With DFT-PBEsol, we obtain for TaNbN2 (Imm2) a volume of the conventional unit cell (8 atoms) of 85.25 Å³.
With r²SCANh, we obtain for Ruddlesden-Popper Ca3Ti2O7 a volume of the conventional unit cell of 567.4 Å³ and a number of atoms in the cell of 48.
Calculations on orthorhombic ZnSb (Pbca) with BLYP yield a unit cell volume (16 atoms) of 439.7 Å³.
With DFT-r2SCAN, we obtain for Na2Li2SeTe (P4mm) a unit-cell volume of 134.2 Å³ and a number of formula units Z of 1.
With MACE-MPA-0 (machine-learned potential), we obtain for LaAlO3 (Imma) a unit cell volume of 223.5 Å³, a number of atoms in the cell of 20 and a volume per atom of 11.17 Å³.
With DFT-r2SCAN, we obtain for NaCa2CmSe4 (I4/mmm) a volume of the unit cell of 418.6 Å³ and a number of atoms in the cell of 16.
Calculations on Sc3SnO (Pm-3m) with SCAN yield a volume of the unit cell of 86.98 Å³ and a number of atoms in the cell of 5.
Calculations on Y4N2Br3Cl3 (Cm) with DFT-HSE06 yield a unit cell volume of 640.3 Å³ and a number of atoms in the cell of 24.
Calculations on LuSeO3Cl (Pnma) with DFT-HSE06 yield a conventional cell volume of 435.4 Å³ and a number of atoms in the cell of 24.
With SCAN, we obtain for hcp In (P6_3/mmc) a unit cell volume of 51.93 Å³ and a number of atoms in the cell of 2.
Calculations on Ho2CdGe2 (P4/mbm) with DFT-r2SCAN yield a cell volume V of 218.3 Å³ and a number of formula units Z of 2.
Calculations on AgInI2 (I4/mcm) with r²SCAN+rVV10 yield a unit cell volume (16 atoms) of 519.8 Å³.
Calculations on InGaAl2P4 (P3m1) with GFN1-xTB (tight binding) yield a unit cell volume of 182.7 Å³ and a number of formula units Z of 1.
With DFT (LDA), we obtain for 2H-WSSe a cell volume of 109.9 Å³ and a number of formula units Z of 2.
Calculations on double perovskite Ba2MnWO6 with MACE-MPA-0 (machine-learned potential) (remark: not the ground state) yield a unit cell volume of 585.3 Å³ and a number of atoms in the cell of 40.
With SOGGA, we obtain for CuSbTe (Pnma) a volume of the unit cell of 327.7 Å³ and a number of formula units Z of 4.
Calculations on MgFeO2 (R-3m) with PET-OMat-S (machine-learned potential) yield a unit cell volume (hexagonal axes) of 121.4 Å³ and a number of atoms in the cell of 12.
Calculations on Ag3Cu4 (I4/mmm) with EAM (force field) (remark: doubtful: it relaxed to a cell whose proportions differ from the given one's by over 8%) yield a unit-cell volume (14 atoms) of 196.4 Å³.
With r²SCAN+rVV10, we obtain for ScNbOSe2 (R-3m) a cell volume V (hexagonal axes) of 522.0 Å³ and a number of atoms in the cell of 30.
Calculations on Fr2Li3I5 (C2/m) with SOGGA yield a volume of the unit cell of 754.6 Å³ and a number of atoms in the cell of 20.
Calculations on TlYSn2S4 (R3m) with DFT-r2SCAN yield a cell volume V (hexagonal axes) of 627.1 Å³ and a number of formula units Z of 3.
Calculations on VPtSSe3 (P3m1) with rVV10 yield a unit cell volume of 126.4 Å³ and a number of atoms in the cell of 6.
Calculations on chalcopyrite MgSiP2 (I-42d) with DFT-PBEsol yield a unit-cell volume (16 atoms) of 331.3 Å³.
With DFT-HSE06, we obtain for BaSr2O3 (Immm) a unit cell volume of 221.6 Å³ and a number of formula units Z of 2.